First-principles data

revTPSS predicts that NiB (space group Cmcm) has a net moment of 0.00 μB/atom. DFT (r2SCAN) predicts that Cs4Pu3Si4O17 (space group C2/m, monoclinic) has an energy above hull of 18 meV/atom, a cohesive energy of 5.76 eV/atom, a density of 5.58 g/cm³ and a formation energy with spin-orbit coupling of -2.958 eV/atom. DFT (r2SCAN) predicts that C15 CaIr2 has an interband ε2 (0.5 eV) of 51, an interband ε2 (0.75 eV) of 46, an interband ε2 (1 eV) of 36, an interband ε2 (1.25 eV) of 37, an interband ε2 (1.5 eV) of 67 and an interband ε2 (2 eV) of 36. DFT (r2SCAN) gives BaGa4O7 (space group P63/m) (at 300 K) a median free path (heat carriers) of 60 nm, a median speed (heat carriers) of 3.2 km/s and a median lifetime (heat carriers) of 17 ps. r²SCAN+U predicts that Cs2KU2O7 (space group Cmcm, orthorhombic) has a volume of 18.7 Å³/atom. r²SCAN+rVV10 gives C14H14CdN4S2 (space group P21/c) a mean phonon frequency (Cd) of 105 cm-1, a mean phonon frequency (C) of 822 cm-1, a mean phonon frequency (N) of 627 cm-1, a mean phonon frequency (H) of 1642 cm-1 and a mean phonon frequency (S) of 228 cm-1. DFT (r2SCAN) gives a dilute Ga impurity in L12 Ni3Si (remark: it replaces Si; with a chemical potential of -1.75 eV for the replaced atom) a heat of solution from its element of -1.12 eV. r²SCAN+rVV10 predicts that Ta4N5(100) deposited on Ag2GeS3(100) has a shortest distance across of 2.42 Å and an interface dipole of -1.07 eV. DFT (r2SCAN) gives CoGa2Al6 (space group P-62m, hexagonal) a plasma energy of 6.5 eV, a root mean square Fermi speed of 0.98 ×10⁶ m/s, a coupling weighted logarithmic mean phonon energy of 9.8 meV, a coupling weighted root mean square phonon energy of 17 meV, a lambda times mean square phonon energy of 210 meV² and a phonon energy below which half of lambda lies of 7.3 meV. DFT (r2SCAN) predicts that La3Ir2Ge7 (space group Cmmm, orthorhombic) has a plasma frequency of 3.48 eV, a rms Fermi velocity of 4.50 ×10⁵ m/s, a resistivity times mean free path of 19.8 ×10⁻¹⁶ Ω m², a lowest plasma frequency of 2.25 eV, a highest plasma frequency of 4.00 eV and a resistivity times mean free path along best axis of 15.1 ×10⁻¹⁶ Ω m². r²SCAN+rVV10 gives Ba2YS3 (space group C2/m, monoclinic) a volume of 27.7 Å³/atom. DFT (r2SCAN) gives Ti4CO (space group I4_1md, tetragonal) a permittivity at 633 nm (ε1) of 4.6 and a permittivity at 633 nm (ε2) of 20.